DFT results

Q: What does PET-OMat-S (machine-learned potential) give for triclinic GaHg2CuTe2S2 (space group P1, #1)?
A: The cell volume is 216.9 Å³ and the number of formula units Z is 1.

Q: What does rev-vdW-DF2 give for Ti3S4 (space group P-3m1)?
A: The cell volume is 114.6 Å³ and the number of atoms in the cell is 7.